Computed values

Ba₂YInTe₅ [Cmc2₁] by r²SCAN => ρ 5.54 g/cm³, energy relative to the most stable decomposition products -1 meV per atom, cohesive energy Ec 4.01 eV atom⁻¹
melt-quenched amorphous 52In₂O₃·48Ga₂O₃ by r2SCAN+rVV10 (remark: a learned potential made the glass) => mass density 6.179 g/cm³, E 112.239 GPa, mean cation coordination number 5.215, bond length averaged over all bonds 2.050 Å, formation energy -1.888 eV atom⁻¹
Mn₂Pd₅Sn [Pbam] by r2SCAN+rVV10 => ρ 10.28 g/cm³, energy relative to the most stable decomposition products 6 meV per atom, cohesive energy Ec 4.61 eV atom⁻¹, N(EF) 0.21 per eV per atom
GdBO₃ (gadolinium borate) [Pnma] by r²SCAN => ρ 6.48 g/cm³, energy relative to the most stable decomposition products 30 meV per atom, cohesive energy Ec 7.00 eV atom⁻¹